DFT results

Calculations on AcAgOSe (P4/nmm) with MACE-MPA-0+D3(BJ) (machine-learned potential) yield an elastic stiffness coefficient c11 of 153.8 GPa, an elastic stiffness coefficient c12 of 56.15 GPa, an elastic stiffness coefficient c13 of 59.77 GPa, an elastic stiffness coefficient c33 of 100.2 GPa and an elastic stiffness coefficient c44 of 40.71 GPa.
Calculations on ThTcAsN (P4/nmm) with r²SCAN yield a nitrogen electric field gradient (V_zz) of 0.76 ×10²¹ V/m², an EFG asymmetry parameter η at the N site of 0.00, a N quadrupolar coupling constant C_Q (absolute value) of 0.374 MHz and a maximum nitrogen nuclear quadrupole resonance (NQR) frequency of 0.281 MHz.
Calculations on Ba4SnTe5 (I4) with r2SCAN+rVV10 yield a root mean square atomic displacement (Ba, ∥ c, 298 K) of 0.121 Å, a u_rms,⊥c(Ba, 298 K) of 0.120 Å, a root mean square atomic displacement (Sn, ∥ c, 298 K) of 0.146 Å, a u_rms,⊥c(Sn, 298 K) of 0.174 Å, a root mean square atomic displacement (Te, ∥ c, 298 K) of 0.126 Å and a u_rms,⊥c(Te, 298 K) of 0.124 Å.
Calculations on RbCa2ReN4 (Pmn21) with r2SCAN shifted to the HSE06 gap yield a n(0) of 2.18, a high-frequency relative permittivity of 4.77, an optical constant n at 589 nm of 2.29, a birefringence in the long-wavelength limit of 0.012, a 589 nm birefringence of 0.017 and an Abbe number V_d of 15.
With r2SCAN+rVV10, we obtain for FeB-type YPt a theoretical bandgap of 0.00 eV.
Calculations on minyulite (KAl2(PO4)2(OH)·4H2O) with r²SCAN yield a powder SHG coefficient of 0.43 pm/V, a largest second-harmonic generation d coefficient for all-parallel polarisations of 0.60 pm/V and a nonlinear optical Miller delta δ_M of 0.148 pm/V.
With PET-OMat-S (machine-learned potential), we obtain for Ba4Pd4Te3Se (Imm2) ((010)-plane biaxial strain: +3%) a strain energy of 18.68 meV/atom and an average in-plane normal stress (+ tensile, − compressive) of 3.271 GPa.
Calculations on the (0001) surface of Ag3VSe3S (R3m) (V-terminated, with 3 Se beneath, from the bulk band edges) with r2SCAN+rVV10 yield an E_vac − E_CBM of 4.16 eV.
Calculations on Pd2Ga2Ge (P-3m1) with GGA-PBEsol yield a basal-plane resistivity scaling figure of merit (ρ_0λ) of 11.89 10⁻¹⁶ Ω m², a ρ_0λ along c of 23.44 10⁻¹⁶ Ω m², a polycrystalline Poisson's ratio ν (Hill average) of 0.364, a longitudinal sound velocity v_l (polycrystalline) of 4.515 km s⁻¹, a transverse sound velocity v_t of the polycrystalline aggregate of 2.085 km s⁻¹ and a θ_D from elastic constants of 275.7 K.
With r2SCAN+rVV10, we obtain for C20H44Li2N4 (P-1) a volume of 7.6 Å³ per atom.
Calculations on Ac2HgPuO8 (P2/m) with r2SCAN shifted to the HSE06 gap yield a n(0) of 2.35, a high-frequency relative permittivity of 5.53, an optical constant n at 589 nm of 2.64, a birefringence in the long-wavelength limit of 0.196, a 589 nm birefringence of 0.450 and an energy at which direct absorption first reaches 1 per micrometre of 1.84 eV.
Calculations on Ge4RuP4 (P1) with HSE (remark: without LO-TO splitting) yield a top zone-centre optical mode of 431 cm^-1.